Computed values

AlZn/a-SiO₂
functional: r2SCAN
remark: a learned potential made the glass
EWF: 3.680 eV
vacuum work function of the electrode cleaved from the insulator: 4.105 eV
unrelaxed W_sep: 0.323 J/m²

Ir₃Zr/a-SiO₂
functional: r2SCAN
remark: a learned potential made the glass
EWF: 4.33 eV
vacuum work function of the electrode cleaved from the insulator: 3.85 eV
unrelaxed W_sep: 1.40 J/m²

largely disordered Y3Hf on amorphous HfO2 with 4.5 O/nm² between them
functional: r2SCAN
remark: a learned potential made the glass; this method failed its lab check
EWF: 3.387 eV

W₃Zr/a-HfO₂
functional: r2SCAN
remark: a learned potential made the glass; this method failed a lab check: effective work function on HfO₂
EWF: 3.702 eV

BiTi/a-Al₂O₃
functional: r2SCAN
remark: a learned potential made the glass; this method failed a lab check: effective work function on HfO₂
EWF: 4.03 eV